* AgPtO2 [P2/m], O vacancy, site 2m at 0.27 0 0.37: DD-RSH-CAM acceptor ionization energy (0/1-) 0.99 eV, trap depth E_c − E_t (0/1-) 0.99 eV, trap level E_t − E_v (1-/2-) 1.82 eV, trap depth E_c − E_t (1-/2-) 0.17 eV